First-principles data

CoNiO2 (space group R-3m, No. 166); rigid-ion Morse (force field); minimum optical phonon frequency ω_min at the Γ point (imaginary modes negative): -157.9 1/cm
BaRuP (space group P4/nmm); PBEsol; minimum optical phonon frequency ω_min at the Γ point (imaginary modes negative): 62.31 1/cm; phonon-limited in-plane resistivity ρ_ab at 300 K: 46.01 μΩ·cm; phonon contribution to the c-axis resistivity at 300 K: 56.42 μΩ·cm; electron-phonon coupling strength λ: 0.268; average distance an electron travels between collisions at 300 K: 5.993 nm
Al3CuNiZnY3 (space group P-6, No. 174); PBEsol; minimum optical phonon frequency ω_min at the Γ point (imaginary modes negative): 115.1 1/cm; phonon-limited in-plane resistivity ρ_ab at 300 K: 56.48 μΩ·cm; phonon contribution to the c-axis resistivity at 300 K: 35.01 μΩ·cm; electron-phonon coupling strength λ: 0.430; average distance an electron travels between collisions at 300 K: 3.965 nm
Cu2GeS3 (space group Imm2); r2SCAN; minimum optical phonon frequency ω_min at the Γ point (imaginary modes negative): 68.53 1/cm